First-principles data

compound	symmetry	case	method	remark	result
HfZr3STe7	P3m1	external pressure of 1.5 GPa	r2SCAN+D3(BJ)	-	volume 28 Å^3/atom
SnAs2Se2Te2	R3m	-	rVV10	without LO-TO splitting	highest phonon wavenumber at q = 0 (without LO–TO splitting) 184 cm⁻¹